Calculated properties

Within DFT (r2SCAN), tetragonal Ti-Ta-Pt compound TiTa2Pt (P4_2/mmc, no. 131) is found to have a G-modulus of 117 GPa, a Young's modulus E of 299 GPa, a Poisson's ratio ν of 0.27, a theoretical density of 15 g/cm^3, a hydrostatic bulk modulus of 220 GPa and an A^U of 0.39.
rock-salt TlCl (Fm-3m) was studied in r²SCAN+rVV10, where its G-modulus equals 6.7 GPa, its Young's modulus E equals 18.3 GPa, its Poisson's ratio ν equals 0.38, its theoretical density equals 6.18 g/cm^3, its hydrostatic bulk modulus equals 24.8 GPa and its A^U equals 14. Experimentally, TlCl (Fm-3m) has a density of 6.37 g/cm³ (NaCl structure). Experimentally, TlCl (CsCl type, Pm-3m) has a Poisson's ratio of 0.324 (298 K, Hill average from single-crystal constants, ultrasonic pulse) and a bulk modulus of 24.04 GPa (single crystal, 300 K, adiabatic, ultrasonic pulse). Experimentally, TlCl (Pm-3m) has a shear modulus of 9.3 GPa and a Young's modulus of 24 GPa.